We ran r²SCAN+SOC on mobile electrons in NaScGe2O6 (C2/c) and found that its S (600 K, doping 1e+18 cm⁻³) is -493 uV/K, its S (600 K, doping 1e+19 cm⁻³) is -298 uV/K and its S (600 K, doping 1e+20 cm⁻³) is -125 uV/K.

We ran r²SCAN with HSE06 band edges on Ag vacancy in Ag2Cd3P10 (R3m) (site 3a at 0 0 0, in the growth that favours it most) (remark: further charges may be stable) and found that its formation energy at the VBM for charge state +1 is 1.14 eV and its formation energy at the VBM for charge state -1 is 1.86 eV.

We ran r2SCAN on ZnGa2Al9 (P4/mmm) and found that its hyperbolic bandwidth is 0.00 eV and its mean interband ε″ (800–2500 nm) is 58.

When silver metasilicate (Ag2SiO3) (P212121) is calculated with r2SCAN, the Fröhlich α (electrons) is 1.71, the electron-polaron binding energy Eb is 68 meV, the effective mass of the electron polaron is 0.69 mₑ, the hole Fröhlich parameter αh is 4.10, the binding energy of the hole polaron is 169 meV and the mean longitudinal optical phonon energy is 39 meV.

We ran r²SCAN+rVV10 on the (111) surface plane of Ca4As2S (Fd-3m) and found that its surface energy is 0.9 J m⁻².

When a neutral Pb self-interstitial (Pb_i) in Ba3Ti2PbO9 (Amm2) (supercell size: 30 atoms) is calculated with TASK (remark: doubtful: the moment doesn't fit the electron count, so bands are partly filled on this k-mesh), the total spin moment ms of the cell is 0.888 μB and the largest atomic spin magnetic moment is 0.328 μB.

We ran r²SCAN with HSE06 band edges on Li at the Mg position (Li_Mg) in MgAl2TiO6 (R3) (remark: further charges may be stable) and found that its spectral width of the emission at room temperature (e⁻ capture, initial q = 0) is 0.75 eV.

We ran r2SCAN on Ca2ZnO3 (Cmc21) and found that its vibrational free energy F_vib at T = 50 K is 56 meV per atom, its vibrational free energy F_vib at T = 100 K is 54 meV per atom, its vibrational free energy F_vib at T = 200 K is 44 meV per atom, its vibrational free energy F_vib at T = 298 K is 26 meV per atom, its vibrational free energy F_vib at T = 600 K is -67 meV per atom and its vibrational free energy F_vib at T = 1000 K is -249 meV per atom.

When rhombohedral lanthanum aluminate (10-14) grown on silicon(110) is calculated with r²SCAN+rVV10, the work of separation is 2.11 J m⁻², the shortest interatomic distance across the interface is 1.75 angstrom and the potential step due to the interface dipole is -2.57 eV.

We ran r²SCAN+SOC on electrons in ZnSnF4 (P-1) and found that its peak thermoelectric power factor per relaxation time at 600 K for a thermopower magnitude of 100 μV/K or more is 10 ×10¹⁰ W/(m K² s) and its peak thermoelectric power factor per relaxation time at 900 K for a thermopower magnitude of 100 μV/K or more is 24 ×10¹⁰ W/(m K² s).

We ran r²SCAN+SOC on Tl2BiCuCl6 (I4mm) and found that its SOC-induced valence-band spin splitting is 0.00 meV, its conduction-band spin splitting Δc is 0.00 meV and its spin-splitting coefficient αCB is 0.15 eV Å.

When Ba3FeSbO7 (Cmcm) is calculated with HSE06, the calculated smallest valence-to-conduction band separation at the same k-point is 3.66 eV.